DFT results

According to r²SCAN, CaRh3Si7 in R-3c has a ΔH_f of -0.62 eV/atom.
According to r²SCAN, RbKMgH4 in Cmcm has a ΔH_f of -0.34 eV/atom.
According to r²SCAN, MgIn3 in Cmce has a ΔH_f of -0.05 eV/atom.
According to r²SCAN, HfRhCu in Cmcm has a ΔH_f of -0.60 eV/atom.
At the r²SCAN level, Sr2Ag3Ge in Pmm2 shows a ΔH_f of -0.35 eV/atom.
At the BEEF-vdW level, Fe3Mn in P2/m shows a ΔH_f of 0.06 eV/atom.
At the r2SCAN+rVV10 level, Cs2CaCu2Cl6 in C2/m shows a ΔH_f of -1.86 eV/atom.
According to r2SCAN+U, BaSrNp2O6 in Cmmm has a ΔH_f of -3.40 eV/atom.
According to r²SCAN, Sc4ZnS2 in Cmcm has a ΔH_f of -1.34 eV/atom.
According to GAM, a two-dimensional structure of HfTaSe2Te2 in Cm (1 layer thick) (remark: doubtful: it includes the strain energy of another functional's geometry) has a ΔH_f of -0.29 eV/atom.
At the r²SCAN level, SrGeN2 in P21/c shows a ΔH_f of -0.70 eV/atom.
At the SOGGA level, MgMoPt6 in P4/mmm shows a ΔH_f of -0.45 eV/atom.
At the r2SCAN+U level, K2CeInBr8 in P2/m shows a ΔH_f of -1.71 eV/atom.
At the GGA-PBEsol level, TiNi6Ga in P4/mmm shows a ΔH_f of -0.43 eV/atom.
According to GGA-PBEsol, LaSc3O6 in R3 has a ΔH_f of -3.58 eV/atom.
At the r²SCAN level, YPt2Al in P63/mmc shows a ΔH_f of -1.26 eV/atom.
At the r²SCAN level, MgBeMn2Te4 in Cm (remark: doubtful: it includes the strain energy of another functional's geometry) shows a ΔH_f of -0.62 eV/atom.
According to PET-MAD-S 1.6 (machine-learned potential), RaAg2Cl6 in Immm has a ΔH_f of -1.33 eV/atom.
According to GGA-PBEsol, TaPtSi in Cmcm has a ΔH_f of -0.60 eV/atom.
According to r2SCAN+rVV10, sulvanite-type Cu3VTe4 in P-43m has a ΔH_f of -0.28 eV/atom.
At the r²SCAN level, LaRh2Si2N in I4/mmm shows a ΔH_f of -1.28 eV/atom.
At the PBE0 level, monoclinic GaTe shows a ΔH_f of -0.48 eV/atom. Experiment gives GaTe (C2/m) a formation enthalpy of -78 kJ/mol (298 K, calorimetry).
At the HSE level, YLuGe2 in Pbcm ((2+2) SL) shows a ΔH_f of -0.94 eV/atom.
At the r²SCAN level, Sc3As2Se in Pmmn shows a ΔH_f of -1.71 eV/atom.